DFT results

Within AFQMC, Ba₄H₄SeTe (Cmmm, No. 65) is found to have a cohesive energy of 3.412 eV/atom.